Simulation summary

crystal	symmetry	method	hole mass (in the ab plane) [m_e]	hole mass (along c) [m_e]
Sr3YbRhO6	R-3c	r2SCAN meta-GGA	5.5	9.1